ordered MnAs<sub>0.5</sub>P<sub>0.5</sub> (P-6m2) | r2SCAN | nearest-neighbour Mn–P distance: 2.46 Å | nearest-neighbour Mn–As distance: 2.54 Å
CoAl<sub>4</sub>B<sub>2</sub>O<sub>10</sub> (P2<sub>1</sub>/c) | r2SCAN+U | nearest-neighbour B–O distance: 1.44 Å | nearest-neighbour Al–O distance: 1.81 Å | nearest-neighbour Co–O distance: 2.01 Å
RbTiSnCl<sub>6</sub> (C2) | r2SCAN+U+rVV10 | nearest-neighbour Ti–Cl distance: 2.39 Å | nearest-neighbour Sn–Cl distance: 2.66 Å | nearest-neighbour Rb–Cl distance: 3.21 Å
Sr<sub>2</sub>ScZn<sub>3</sub>Sn<sub>4</sub> (P-4m2) | r2SCAN | nearest-neighbour Zn–Sn distance: 2.66 Å | nearest-neighbour Sc–Sn distance: 2.87 Å | nearest-neighbour Sr–Zn distance: 3.54 Å
NbCoAs2 (Pnma) | r2SCAN | nearest-neighbour Co–As distance: 2.32 Å | nearest-neighbour Nb–As distance: 2.61 Å
Mn2HfWO8 (Cmmm) | r2SCAN+U | nearest-neighbour W–O distance: 1.90 Å | nearest-neighbour Mn–O distance: 1.92 Å | nearest-neighbour Hf–O distance: 2.05 Å
PrBi<sub>2</sub>O<sub>4</sub>Br (P4/mmm) | r2SCAN | nearest-neighbour Bi–O distance: 2.25 Å | nearest-neighbour Pr–O distance: 2.48 Å | nearest-neighbour Bi–Br distance: 3.52 Å
U<sub>4</sub>As<sub>3</sub>N<sub>4</sub> (Amm2) | r2SCAN | nearest-neighbour U–N distance: 2.25 Å | minimum As–As interatomic distance: 2.65 Å
TaCoNiIr (Pmmm) | r2SCAN | nearest-neighbour Ni–Ir distance: 2.63 Å | nearest-neighbour Ta–Co distance: 2.63 Å
CeCuSe<sub>2</sub> (P2<sub>1</sub>/c) | r2SCAN | nearest-neighbour Cu–Se distance: 2.45 Å | nearest-neighbour Ce–Se distance: 2.95 Å
MnGe(BO<sub>3</sub>)<sub>2</sub> (R-3) | r2SCAN+U | nearest-neighbour B–O distance: 1.38 Å | nearest-neighbour Ge–O distance: 1.89 Å | nearest-neighbour Mn–O distance: 2.22 Å
potassium tetrabromozincate (P2<sub>1</sub>/m) | r2SCAN+rVV10 | nearest-neighbour Zn–Br distance: 2.39 Å | nearest-neighbour K–Br distance: 3.24 Å
HfZnAl (P-6m2) | r2SCAN | nearest-neighbour Zn–Al distance: 2.49 Å | nearest-neighbour Hf–Zn distance: 2.94 Å
HfZr<sub>2</sub>Zn<sub>6</sub> (P6/mmm) | r2SCAN | minimum Zn–Zn interatomic distance: 2.46 Å | nearest-neighbour Hf–Zn distance: 2.93 Å | nearest-neighbour Zr–Zn distance: 2.94 Å
Na<sub>2</sub>SnGeO<sub>5</sub> (P4/nmm) | r2SCAN | nearest-neighbour Ge–O distance: 1.75 Å | nearest-neighbour Sn–O distance: 1.93 Å | nearest-neighbour Na–O distance: 2.33 Å
Rb<sub>3</sub>PrSm<sub>2</sub>Se<sub>6</sub> (C2/m) | r2SCAN+rVV10 | nearest-neighbour Sm–Se distance: 2.94 Å | nearest-neighbour Pr–Se distance: 2.99 Å | nearest-neighbour Rb–Se distance: 3.40 Å
BiSAt (P2<sub>1</sub>/m) | r2SCAN+rVV10 | nearest-neighbour Bi–S distance: 2.67 Å | nearest-neighbour Bi–At distance: 3.30 Å
CoPt<sub>4</sub> (R-3m) | r2SCAN | nearest-neighbour Co–Pt distance: 2.60 Å | minimum Pt–Pt interatomic distance: 2.73 Å
MgGaAs (Cmcm) | r2SCAN | minimum Ga–Ga interatomic distance: 2.46 Å | nearest-neighbour Ga–As distance: 2.53 Å | nearest-neighbour Mg–As distance: 2.68 Å
Sc4V2Sn3C3 (C2/c) | r2SCAN | nearest-neighbour V–C distance: 2.04 Å | nearest-neighbour Sc–C distance: 2.26 Å | minimum Sn–Sn interatomic distance: 3.01 Å
Sc<sub>3</sub>Co<sub>2</sub>Sn<sub>4</sub> (C2/m) | r2SCAN | nearest-neighbour Co–Sn distance: 2.53 Å | nearest-neighbour Sc–Co distance: 2.71 Å | nearest-neighbour Sc–Sn distance: 2.96 Å
Ba5Mg18Si13 (P-62m) | r2SCAN | minimum Si–Si interatomic distance: 2.41 Å | nearest-neighbour Mg–Si distance: 2.67 Å | nearest-neighbour Ba–Si distance: 3.37 Å
LaYGe (I4/mmm) | r2SCAN | nearest-neighbour Y–Ge distance: 3.09 Å | nearest-neighbour La–Ge distance: 3.24 Å
ErNi₂B₂C (I4/mmm, No. 139) | r2SCAN | nearest-neighbour B–C distance: 1.49 Å | nearest-neighbour Ni–B distance: 2.07 Å | nearest-neighbour Er–C distance: 2.46 Å